DFT results

F6 Fe1 Sc1 (R3̄, #148)
functional: r²SCAN+U
cell volume V (hexagonal axes): 336.0 Å³
number of formula units Z: 3

Ir1 Nb1 O6 Zn1 (P4₂nm, #102)
functional: r2SCAN meta-GGA
cell volume V: 200.3 Å³
number of atoms in the cell: 18

Ge2 O8 Si1 Zr1 (P4̄2m, #111)
functional: MACE-MPA-0 (machine-learned potential)
cell volume V: 124.4 Å³
number of formula units Z: 1

zinc-blende GaSb (F-43m)
functional: r2SCAN meta-GGA
cell volume V (8 atoms): 230.8 Å³

CdSnP₂ chalcopyrite
functional: r²SCAN+rVV10
cell volume V: 403.2 Å³
number of atoms in the cell: 16

Pt2 S3 Se1 Ta1 Te2 (Cm, #8)
functional: r²SCAN+D3(BJ)
cell volume V: 396.7 Å³
number of formula units Z: 2

ordered W₀.₅Mo₀.₅S₂ (Pmma, #51)
functional: r²SCAN+D3(BJ)
cell volume V: 215.0 Å³
number of atoms in the cell: 12
volume per atom: 17.92 Å³

V5CuFe4 (P4/mmm)
functional: DFT (PBEsol)
cell volume V (10 atoms): 115.9 Å³
volume per atom: 11.59 Å³

C1 Ge2 Hf1 Si2 (P3m1, #156)
functional: DFT (PBE)
cell volume V: 99.92 Å³
number of formula units Z: 1

Be1 Hg1 Mg2 Te4 (R3m, #160)
functional: MACE-MPA-0 (machine-learned potential)
cell volume V (hexagonal axes, Z = 3): 766.5 Å³

Rh1 Sb2 Ti5 (I4/mcm, #140)
functional: DFT (PBEsol)
cell volume V: 554.3 Å³
number of atoms in the cell: 32
volume per atom: 17.32 Å³

Mg3ZnO4 (Cmmm)
functional: AM05
cell volume V: 153.5 Å³
number of formula units Z: 2